First-principles data

crystal & symmetry & theory & result \\
\hline
tetragonal dipotassium tetrachloroplatinate & No. 123 & DFT (r2SCAN) & unit cell volume 203.1 Å³; number of atoms in the cell 7 \\
B$_4$NP$_2$As & Cm & hybrid DFT (HSE06) & unit cell volume (Z = 2) 167.2 Å³; volume per atom 10.45 Å³ \\
Sn$_2$Pb$_3$Si$_3$ & P3m1 & DFT-PBEsol & conventional cell volume 244.6 Å³; number of atoms in the cell 8; volume per atom 30.57 Å³ \\
Ti3PN & Cmcm & PET-MAD-S 1.6 (machine-learned potential) & conventional cell volume 252.1 Å³; number of atoms in the cell 20; volume per atom 12.61 Å³ \\
TiAgCu$_4$ & F-43m & DFT (r2SCAN) & unit cell volume 315.8 Å³; number of atoms in the cell 24 \\
Cu$_6$MgAl & P-6m2 & DFT-PBEsol & conventional cell volume 98.63 Å³; number of formula units Z 1 \\
IrPS & P2$_1$3 & hybrid DFT (HSE06) & cell volume 179.2 Å³; number of atoms in the cell 12 \\
lithium strontium hydride (LiSrH$_3$) & P6$_3$/mmc & DFT (r2SCAN) & volume of the conventional unit cell (Z = 6) 328.8 Å³ \\
ZnHfS$_3$ & P3m1 & r²SCAN+rVV10 & volume of the unit cell 108.2 Å³; number of formula units Z 1 \\
Ti2Br3ClI2 & Pm & HSE06+D3 & cell volume V 255.6 Å³; number of formula units Z 1 \\
Sr2AuCu & Amm2 & DFT (LDA) & cell volume 212.8 Å³; number of atoms in the cell 8 \\
silver antimony disulfide (AgSbS$_2$) & R3 & r²SCAN+rVV10 & unit-cell volume (hexagonal axes, 36 atoms) 934.9 Å³ \\
FeCoNi$_2$B$_2$ & Fmm2 & DFT-PBEsol & unit-cell volume 204.1 Å³; number of atoms in the cell 24 \\
P15H & P-1 & r²SCAN+rVV10 & unit cell volume 658.9 Å³; number of atoms in the cell 32 \\
PtGeBr$_6$ & R-3 & r²SCAN+rVV10 & volume of the conventional unit cell (hexagonal axes) 730.8 Å³; number of formula units Z 3 \\
Bi$_6$MoO$_{12}$ & P2$_1$ & r²SCANh & cell volume (38 atoms) 622.8 Å³ \\
PtAg & R-3m & EAM (force field) & cell volume (hexagonal axes, 12 atoms) 188.5 Å³; volume per atom 15.71 Å³ \\
C4H6Se2 & Fdd2 & r²SCAN+D3(BJ) & cell volume 1297 Å³; number of atoms in the cell 96; volume per atom 13.51 Å³ \\
BiSF & P6$_3$mc & DFT (r2SCAN) & cell volume V (6 atoms) 130.6 Å³; volume per atom 21.77 Å³ \\
TiNb5N3 & Cm & DFT-PBEsol & cell volume 233.5 Å³; number of atoms in the cell 18; volume per atom 12.97 Å³ \\
FeTh$_2$Se$_5$ & C2/c & DFT (r2SCAN) & cell volume V 789.4 Å³; number of formula units Z 4; volume per atom 24.67 Å³ \\
FeNiB & Fmmm & DFT-PBEsol & volume of the conventional unit cell 205.5 Å³; number of formula units Z 8 \\
ordered Ba$_{0.625}$Sr$_{0.375}$ & Pmm2 & DFT (r2SCAN) & unit cell volume 502.0 Å³; number of atoms in the cell 8; volume per atom 62.75 Å³ \\
GeSSe & P3m1 & PET-OMat-S+D3(BJ) (machine-learned potential) & conventional cell volume (Z = 1) 63.58 Å³ \\